DFT results

WMoRh6 in P-6m2 by DFT-HSE06 → calculated electronic band gap 0.00 eV
LaAl12O19 in P63/mmc by DFT-r2SCAN → volume 9.3 Å^3/atom